Task: estimate the PBE+U result for orthorhombic In$_{4}$Pd$_{2}$GdLu$_{4}$ (Pbam).
Answer: conventional cell volume 522.7 Å³ and number of atoms in the cell 22

Q: What does SevenNet-0 (machine-learned potential) give for ZrVN2 (P-6m2)?
A: The volume of the conventional unit cell (Z = 1) is 41.87 Å³ and the volume per atom is 10.47 Å³.